| Crystal | Symmetry | Functional | Result |
|---|---|---|---|
| cubic Ni$_{7}$Sn | Fm$\bar{3}$m, #225 | r²SCAN | DOS at E$_{F}$ with SOC 0.81 per eV per atom |
| orthorhombic Sc$_{2}$ZrNiIr$_{2}$Al$_{3}$ | Amm2, #38 | r²SCAN | DOS at E$_{F}$ with SOC 0.60 per eV per atom; SOC-corrected cohesive energy 5.52 eV atom⁻¹ |
| tetragonal CaY$_{2}$CSb | P4/mmm, #123 | r²SCAN | DOS at E$_{F}$ with SOC 0.39 per eV per atom |
| WNi6Sb | Pmm2 | r²SCAN | DOS at E$_{F}$ with SOC 0.63 per eV per atom |
| YScIr | Pnma | r²SCAN | DOS at E$_{F}$ with SOC 0.69 per eV per atom; SOC-corrected cohesive energy 5.67 eV atom⁻¹ |
| orthorhombic La3AuN | Cmcm, no. 63 | r2SCAN+rVV10 | DOS at E$_{F}$ with SOC 0.74 per eV per atom |
| rhombohedral Pt$_{3}$GaO$_{8}$ | R$\bar{3}$m, #166 | r2SCAN+rVV10 | DOS at E$_{F}$ with SOC 0.57 per eV per atom |
| orthorhombic Hf$_{6}$CoZn$_{5}$ | Immm, #71 | r²SCAN | DOS at E$_{F}$ with SOC 0.49 per eV per atom; SOC-corrected cohesive energy 4.26 eV atom⁻¹ |
| orthorhombic SrPtIn$_{4}$ | Cmcm, #63 | r²SCAN | DOS at E$_{F}$ with SOC 0.32 per eV per atom |
| tetragonal UFeGa$_{5}$ | P4/mmm, #123 | r²SCAN | DOS at E$_{F}$ with SOC 0.44 per eV per atom |
| WCo2B4 | Immm | r²SCAN | DOS at E$_{F}$ with SOC 0.23 per eV per atom; SOC-corrected cohesive energy 6.22 eV atom⁻¹ |
| hexagonal Zr$_{4}$InBiN$_{2}$ | P$\bar{6}$m2, #187 | r²SCAN | DOS at E$_{F}$ with SOC 0.62 per eV per atom |
| triclinic Ti$_{3}$Pd$_{6}$Sn | P$\bar{1}$, #2 | r²SCAN | DOS at E$_{F}$ with SOC 0.57 per eV per atom |
| tetragonal Sr$_{2}$Au$_{4}$Zn$_{3}$Ga | P$\bar{4}$m2, #115 | r²SCAN | DOS at E$_{F}$ with SOC 0.41 per eV per atom |
| tetragonal HfCrAl$_{5}$ | P4/mmm, #123 | r²SCAN | DOS at E$_{F}$ with SOC 0.37 per eV per atom; SOC-corrected cohesive energy 4.14 eV atom⁻¹ |
| monoclinic Ca$_{4}$Pt$_{4}$Ge$_{3}$ | C2/c, #15 | r²SCAN | DOS at E$_{F}$ with SOC 0.27 per eV per atom |